DFT-r2SCAN predicts that tetragonal Pd2Au (I4/mmm, No. 139) has a total magnetic moment per atom of 0.00 μ_B/atom.
DFT-r2SCAN gives cubic CuCo4S8 (F-43m, No. 216) a total magnetic moment per atom of 0.00 μ_B/atom.
r2SCAN+U+rVV10 gives CuFe2I6Br2 (P-1) a total magnetic moment per atom of 0.00 μ_B/atom.
DFT-HSE06 gives cubic FeRhCoSi (F-43m, No. 216) (-1% uniaxial strain parallel to [001]) a total magnetic moment per atom of 1.50 μ_B/atom.
DFT-HSE06 predicts that monoclinic SrCa3Ti4O12 (Pm, No. 6) has a total magnetic moment per atom of 0.00 μ_B/atom.
r2SCAN+rVV10 gives monoclinic LiGeO2F (Pm, No. 6) a total magnetic moment per atom of 0.00 μ_B/atom.
r2SCAN+U predicts that rhombohedral CoMn2TiO6 (R3, No. 146) has a total magnetic moment per atom of 0.50 μ_B/atom.
DFT (LDA) predicts that cubic MnCo2Si (Fm-3m, No. 225) (using the MnRh2Si cell parameters) has a total magnetic moment per atom of 1.25 μ_B/atom. In the lab, unstrained MnCo2Si (Fm-3m) shows a saturation moment per atom of 1.27 μB.